Computed values

Ti2AgNiAl2 (P-6m2) / r²SCAN / conventional cell volume: 90.76 Å³ / number of formula units Z: 1 / volume per atom: 15.13 Å³
Cs2BaZn2Se4 (C2/m) / SevenNet-0+D3(BJ) (machine-learned potential) / cell volume (18 atoms): 582.4 Å³ / volume per atom: 32.35 Å³